{"compound": "Ta7Si", "space_group": "C2/m", "method": "r2SCAN", "unit cell volume (64 atoms) [Å³]": 1115}